Calculated properties

With r2SCAN, we obtain for K2CaCd2O4 in C2/m an Eg (r2SCAN, no SOC) of 1.68 eV.